compound	space group	functional	remark	result
TaRu$_3$Ga$_2$	No. 123	hybrid DFT (HSE06)	-	cell volume 85.24 Å³; number of atoms in the cell 6; volume per atom 14.21 Å³
Bi4Th3O11I2	Cm	r²SCAN+rVV10	-	cell volume V (Z = 2) 724.4 Å³
Mg4Pt2Au	R-3m	DFT (r2SCAN)	-	unit-cell volume (hexagonal axes) 375.5 Å³; number of atoms in the cell 21
MnRuSi	No. 8	DFT (r2SCAN)	doubtful	cell volume 145.0 Å³; number of formula units Z 4
tetragonal BiOBr	P4/nmm	DFT (r2SCAN)	-	unit-cell volume 131.6 Å³; number of atoms in the cell 6; volume per atom 21.93 Å³
Na$_3$Ag$_2$Cl$_5$	No. 166	PET-MAD-S 1.6 (machine-learned potential)	-	unit cell volume (hexagonal axes, 30 atoms) 656.8 Å³
CdInGaSe$_4$	No. 82	DFT (LDA)	-	cell volume V 355.4 Å³; number of formula units Z 2
Y$_6$Pt$_2$N	No. 14	DFT (r2SCAN)	-	conventional cell volume (Z = 2) 433.6 Å³
LiAlCl$_4$ (lithium aluminum chloride)	No. 31	r²SCAN+rVV10	-	unit cell volume (Z = 2) 292.9 Å³
Cu$_2$GeSeTe$_2$	No. 8	hybrid DFT (HSE06)	-	cell volume V 303.1 Å³; number of atoms in the cell 12
Li$_4$TeO$_5$	No. 87	DFT (r2SCAN)	-	conventional cell volume 183.4 Å³; number of formula units Z 2
ScAl$_2$CNO	No. 166	DFT (PBEsol)	-	unit cell volume (hexagonal axes, 36 atoms) 399.3 Å³; volume per atom 11.09 Å³